Simulation summary

* NiCoAlO4 [#122], plane: (0 0 1), along: 1 0 0: r2SCAN ideal shear strength of the (001) planes along a 24.7 GPa, shear strain at the peak stress 21 %